Ag₂HgGeSe₂S₂ (space group No. 7) / r2SCAN / volume of the conventional unit cell: 395.5 Å³ / number of atoms in the cell: 16
CdHg₃Br₈ (space group No. 111) / PBE+D3(BJ) / volume of the conventional unit cell (12 atoms): 398.5 Å³ / volume per atom: 33.20 Å³
Ca₂Pd₃In (space group No. 166) / rVV10 / volume of the conventional unit cell (hexagonal axes, 18 atoms): 379.6 Å³ / volume per atom: 21.09 Å³
Cs₂MgClI₃ (space group No. 71) / PBEsol / volume of the conventional unit cell (14 atoms): 561.8 Å³
Li₂FePd₃ (space group No. 65) / r2SCAN / volume of the conventional unit cell: 320.2 Å³ / number of atoms in the cell: 24 / volume per atom: 13.34 Å³
MgRh₄Sn₆ (space group No. 121) / r2SCAN / volume of the conventional unit cell (Z = 2): 457.4 Å³
Ba₂SF₂ (space group No. 164) / PET-MAD-S 1.6+D3(BJ) (machine-learned potential) / volume of the conventional unit cell: 123.5 Å³ / number of atoms in the cell: 5
In6P5As (space group Pm) / PET-OMAD-S (machine-learned potential) / volume of the conventional unit cell: 310.3 Å³ / number of atoms in the cell: 12
Zr₂AlC MAX phase / PET-MAD-S 1.6 (machine-learned potential) / volume of the conventional unit cell: 139.0 Å³ / number of formula units Z: 2
Fe₃Ga₅O₁₂ (space group No. 187) / r2SCAN / volume of the conventional unit cell: 207.2 Å³ / number of atoms in the cell: 20 / volume per atom: 10.36 Å³
C₁₀H₁₀Br₄ (space group No. 14) / r2SCAN+D3(BJ) / volume of the conventional unit cell (48 atoms): 596.4 Å³
Cs₄HgP₂ (space group No. 166) / GAM / volume of the conventional unit cell (hexagonal axes): 1015 Å³ / number of atoms in the cell: 21
Nb₄Cu₃ (space group No. 191) / r2SCAN / volume of the conventional unit cell (Z = 1): 106.3 Å³
TaWCr₂N₂ (space group No. 99) / PET-OMat-S (machine-learned potential) / volume of the conventional unit cell (Z = 1): 66.02 Å³
NiCoCr₄S₈ (space group No. 216) / r2SCAN / volume of the conventional unit cell (Z = 4): 965.4 Å³ / volume per atom: 17.24 Å³
ZnAl2S4 (space group Fd-3m) / r2SCAN+rVV10 / volume of the conventional unit cell: 996.2 Å³ / number of formula units Z: 8